YNbGe (P4/nmm); r2SCAN; unit cell volume (Z = 2): 127.4 Å³
AuAgCl6 (P312); SCAN+rVV10; unit-cell volume: 183.1 Å³; number of atoms in the cell: 8; volume per atom: 22.89 Å³
Mg3CdZn2O6 (Cm); PBEsol; unit-cell volume: 300.5 Å³; number of formula units Z: 2; volume per atom: 12.52 Å³
KBaPb6 (P-6m2); r²SCAN+rVV10; unit cell volume: 266.1 Å³; number of atoms in the cell: 8
Pt3Zn3Ga (R-3m); r2SCAN; volume of the unit cell (hexagonal axes, Z = 3): 328.4 Å³
BaCuSb (P6_3/mmc); r2SCAN; cell volume V (6 atoms): 175.5 Å³
TaNi6Tl (P4/mmm); r2SCAN; conventional cell volume: 100.2 Å³; number of atoms in the cell: 8; volume per atom: 12.52 Å³
Be4Ni2N3 (P-3m1); PBE; unit-cell volume (9 atoms): 73.71 Å³; volume per atom: 8.190 Å³
Sc2SiBSe (R3m); PBEsol; unit-cell volume (hexagonal axes, Z = 3): 231.3 Å³
AlGa3P3As (Pm); PET-OMAD-S (machine-learned potential); unit cell volume: 166.4 Å³; number of formula units Z: 1
Zr3Rh2PdZnIn2 (Amm2); r2SCAN; volume of the conventional unit cell (Z = 2): 330.5 Å³; volume per atom: 18.36 Å³
2H-WSe2 (P63/mmc); optB88-vdW; volume of the conventional unit cell: 129.1 Å³; number of atoms in the cell: 6
AuAg (P-6m2); PET-OMAD-S (machine-learned potential); conventional cell volume (Z = 1): 33.53 Å³
TaMoC2 (P4/mmm); PET-OMat-S (machine-learned potential); unit cell volume: 43.35 Å³; number of atoms in the cell: 4; volume per atom: 10.84 Å³
6R-TaSe2 (R3m); r²SCAN+rVV10; conventional cell volume (hexagonal axes): 399.4 Å³; number of atoms in the cell: 18
Ti2CS2 (P-3m1); r2SCAN; volume of the unit cell (Z = 1): 78.70 Å³
LiOs2Si2 (I4/mmm); r2SCAN; unit cell volume (Z = 2): 158.1 Å³
PtNiAl2 (Fm-3m); optB86b-vdW; unit cell volume (16 atoms): 213.2 Å³
Sn2GeSi5 (Amm2); r2SCAN; cell volume V: 379.5 Å³; number of formula units Z: 2
C15 EuPd2; PET-OMat-S (machine-learned potential); unit-cell volume: 481.0 Å³; number of formula units Z: 8
MgCd3HgO5 (P1); MACE-MPA-0 (machine-learned potential); cell volume: 161.9 Å³; number of formula units Z: 1
Zr2Ag (I4/mmm); SCAN; unit cell volume: 127.0 Å³; number of atoms in the cell: 6; volume per atom: 21.16 Å³
γ-titanium aluminide; optB88-vdW; unit cell volume (2 atoms): 32.23 Å³
CsMnF4 (Pmma); r²SCAN+U; unit cell volume: 199.4 Å³; number of atoms in the cell: 12; volume per atom: 16.62 Å³
ScTiPt (P-62m); r2SCAN; volume of the unit cell: 166.8 Å³; number of atoms in the cell: 9
SiC2N4 (Pn-3m); PBEsol; volume of the unit cell (14 atoms): 296.8 Å³
IrRhCdGa (F-43m); r2SCAN; unit cell volume: 239.9 Å³; number of atoms in the cell: 16; volume per atom: 14.99 Å³
W3Al (Pm-3n); TM; volume of the unit cell (Z = 2): 122.6 Å³
Ba2CoAgN (P4/mmm); MACE-MPA-0 (machine-learned potential); cell volume V (Z = 1): 124.5 Å³; volume per atom: 24.90 Å³
Sc2AsSb (C2/m); r2SCAN; cell volume: 182.8 Å³; number of atoms in the cell: 8
Au2HgSiTe4 (I-42m); HISS; volume of the conventional unit cell (Z = 2): 485.0 Å³
BePbAs2 (R3m); PET-MAD-S 1.6 (machine-learned potential); unit cell volume (hexagonal axes, 12 atoms): 285.1 Å³